First-principles data

Pt<sub>2</sub>As<sub>2</sub>O<sub>7</sub> (Fd-3m, #227) by DFT (r2SCAN) → convex hull distance ΔE<sub>hull</sub> 286 meV/atom, cohesive energy (E<sub>coh</sub>) 4.03 eV atom⁻¹, D<sub>calc</sub> 8.67 g/cc, formation enthalpy with spin-orbit coupling -0.678 eV atom⁻¹
YZnAsO (R-3m, #166) by DFT (r2SCAN) → convex hull distance ΔE<sub>hull</sub> 10 meV/atom, cohesive energy (E<sub>coh</sub>) 4.85 eV atom⁻¹, D<sub>calc</sub> 5.85 g/cc
KNa2NiO2 (I4/mmm) by DFT (r2SCAN) → convex hull distance ΔE<sub>hull</sub> 18 meV/atom, cohesive energy (E<sub>coh</sub>) 3.44 eV atom⁻¹, D<sub>calc</sub> 3.01 g/cc
PbCo<sub>2</sub>V<sub>2</sub>O<sub>8</sub> (I4<sub>1</sub>cd, #110) by r2SCAN+U → convex hull distance ΔE<sub>hull</sub> 0.0 meV/atom, D<sub>calc</sub> 5.68 g/cc, formation enthalpy with spin-orbit coupling -1.935 eV atom⁻¹
Na<sub>2</sub>Sr<sub>3</sub>PaS<sub>6</sub> (C2/m, #12) by r2SCAN+rVV10 → convex hull distance ΔE<sub>hull</sub> 20 meV/atom, cohesive energy (E<sub>coh</sub>) 4.88 eV atom⁻¹, D<sub>calc</sub> 4.03 g/cc, formation enthalpy with spin-orbit coupling -2.094 eV atom⁻¹
Na<sub>2</sub>PaUS<sub>6</sub> (P2<sub>1</sub>/c, #14) by DFT (r2SCAN) → convex hull distance ΔE<sub>hull</sub> 52 meV/atom, cohesive energy (E<sub>coh</sub>) 4.79 eV atom⁻¹, D<sub>calc</sub> 4.80 g/cc, formation enthalpy with spin-orbit coupling -1.634 eV atom⁻¹
K<sub>3</sub>NpO<sub>4</sub>(OH)<sub>2</sub> (Pccn, #56) by DFT (r2SCAN) → convex hull distance ΔE<sub>hull</sub> 0.0 meV/atom, cohesive energy (E<sub>coh</sub>) 4.50 eV atom⁻¹, D<sub>calc</sub> 4.18 g/cc, formation enthalpy with spin-orbit coupling -2.136 eV atom⁻¹
KHgSbSe<sub>3</sub> (P2<sub>1</sub>/m, #11) by r2SCAN+rVV10 → convex hull distance ΔE<sub>hull</sub> 38 meV/atom, cohesive energy (E<sub>coh</sub>) 2.68 eV atom⁻¹, D<sub>calc</sub> 5.53 g/cc, formation enthalpy with spin-orbit coupling -0.590 eV atom⁻¹